Simulation summary

Co [Fm-3m], (001) surface, 12.1 Å film
functional: vdW-DF-cx
computed energy gap: 0.0 eV
experiment: bulk Co (A1, Fm-3m): band gap = 0 eV (metallic, no gap)

rock-salt lithium bromide [Fm-3m], P = 15 GPa
functional: r²SCAN
computed energy gap: 6.4 eV
experiment: LiBr (Fm-3m) at ambient pressure: band gap = 7.9 eV

YbCd$_2$P$_2$ [P-3m1]
functional: HSE06
computed energy gap: 1.1 eV

Cs$_2$Ag$_2$ZrTe$_4$ [C222]
functional: HSE06
computed energy gap: 2.1 eV

Ag$_3$NbTe$_4$ [P-43m]
functional: HSE06
computed energy gap: 1.6 eV

high-temperature lanthanum borate
functional: DD-r2SCANH with spin-orbit coupling
computed energy gap: 7.7 eV

SrIr2Ge2 [I4/mmm]
functional: r2SCAN+rVV10
computed energy gap: 0.0 eV

CdPdF$_6$ [R-3], lattice fixed to that of CdSnF$_6$
functional: PBE0@PBE
computed energy gap: 4.5 eV

CsRaI$_3$ [Cmcm]
functional: HSE06
computed energy gap: 4.8 eV

rhombohedral cadmium metastannate
functional: HSEsol
computed energy gap: 2.6 eV
experiment: band gap = 3.07 eV (ilmenite)

BaZnSe$_2$ [P3$_1$21]
functional: r²SCAN
computed energy gap: 2.6 eV

InAlN2 [R3m]
functional: HSE06@PBE
computed energy gap: 1.9 eV
experiment: Al0.5In0.5N (alloy, wurtzite, P63mc): optical gap = 2.56 eV (film, sputtered on sapphire, degenerate n-type 10^20-10^21 cm-3, Burstein-Moss shifted)

HfPtSe$_2$Te$_2$ [Pm], two-dimensional (2D) nanosheet, 1 layer thick
functional: optB88-vdW
computed energy gap: 0.0 eV

LiB$_3$ [I4/mcm]
functional: HSE06
computed energy gap: 1.4 eV

RhPSe [Pca21]
functional: HSE06
computed energy gap: 1.8 eV

TiSiC2 [P-4m2]
functional: PBEsol
computed energy gap: 0.4 eV